Calculated properties

Cs2Li2S4Zr [P4_2/mcm]
functional: DFT-r2SCAN
magnetic moment: 0.00 μB/formula unit

Fe11Ni9Si12 [Amm2]
functional: DFT-PBEsol
magnetic moment: 0.00 μB/formula unit

Ru2Pt [R-3m]
functional: DFT-r2SCAN
magnetic moment: 0.00 μB/formula unit

Ag3BiCl2S2 [R-3m]
functional: r2SCAN+rVV10
magnetic moment: 0.00 μB/formula unit

Ba2RuS6Sr [R-3]
functional: PBEsol+SOC
remark: not the ground state
magnetic moment: 2.72 μB/formula unit

BeHfPb [Cmcm]
functional: r2SCAN+rVV10
magnetic moment: 0.00 μB/formula unit

α-MnTe [P63/mmc]
functional: r2SCAN+rVV10
magnetic moment: 0.00 μB/formula unit

MnS2 (manganese disulfide) [P6_3mc]
functional: r2SCAN+rVV10
remark: other calculations of this phase find no net moment
magnetic moment: 3.00 μB/formula unit